DFT results

Pb2Ni3O9 (I23) was studied in r2SCAN, where its volume of the unit cell (56 atoms) equals 649.6 Å³. Sn6SSe3Te2 (Pm) was studied in PET-OMAD-S (machine-learned potential), where its volume of the unit cell equals 328.0 Å³, its number of atoms in the cell equals 12 and its volume per atom equals 27.33 Å³. TiZrCN (P4/mmm) was studied in SevenNet-0 (machine-learned potential), where its volume of the unit cell equals 46.02 Å³ and its number of atoms in the cell equals 4. RbCo2As2 (I4/mmm) was studied in r2SCAN, where its volume of the unit cell (10 atoms) equals 202.1 Å³.